First-principles data

1. MgF2 (Pbcn): HSE06 conventional cell volume 129.5 Å³, number of formula units Z 4
2. CdMg6O8Zn (Fm-3m): HSE06 conventional cell volume 635.5 Å³, number of atoms in the cell 64, volume per atom 9.930 Å³
3. HgK2N2O6 (C2/m): r2SCAN conventional cell volume 436.5 Å³, number of atoms in the cell 22, volume per atom 19.84 Å³
4. C12H34N2Nd2O26P4 (P-1): r2SCAN+rVV10 conventional cell volume (Z = 1) 752.8 Å³, volume per atom 9.410 Å³
5. PtAl3 (Pm-3m): PET-OMat-S (machine-learned potential) conventional cell volume 60.31 Å³, number of atoms in the cell 4, volume per atom 15.08 Å³
6. AsCaLi (Pnma): HSE06 conventional cell volume 245.9 Å³, number of atoms in the cell 12
7. Ba4Hf3O10 (I4/mmm): PBEsol conventional cell volume 516.9 Å³, number of atoms in the cell 34, volume per atom 15.20 Å³
8. Cu5Mg (Cmmm): HSE06 conventional cell volume (12 atoms) 155.6 Å³, volume per atom 12.97 Å³
9. Co4NiPt (P-6): r2SCAN conventional cell volume 69.18 Å³, number of formula units Z 1
10. AuInNi2Sn2 (P-4m2): r2SCAN conventional cell volume (6 atoms) 112.8 Å³, volume per atom 18.80 Å³
11. Hf12N13 (R-3): PBEsol conventional cell volume (hexagonal axes, Z = 3) 879.8 Å³
12. cerium hexaboride (Pm-3m): AM05 conventional cell volume (7 atoms) 68.32 Å³
13. SnWS2Se2 (P2/m): rev-vdW-DF2 conventional cell volume (6 atoms) 135.0 Å³
14. CoO3Tl (Pnma): r2SCAN+U conventional cell volume (20 atoms) 206.8 Å³
15. SrMg3Cu2 (P6/mmm): rev-vdW-DF2 conventional cell volume 132.2 Å³, number of atoms in the cell 6, volume per atom 22.04 Å³
16. Fe2P-type Pt2Ge (P-62m): PBEsol conventional cell volume (Z = 3) 136.9 Å³